Simulation summary

At the DD-RSH-CAM level, S_Al in Al₂CS (I4̄2d) shows a transition level above valence band (0/-1) of 2.03 eV and a transition level below conduction band (0/-1) of 0.88 eV. According to r²SCAN, La₂Al₃Sn₃ (Pmmm) has a shear modulus of 24.1 GPa, a Young's modulus of 63.7 GPa, a Poisson ratio of 0.32, a density of 5.95 g/cm³, a hydrostatic bulk modulus of 58.2 GPa and a universal anisotropy index of 1.7.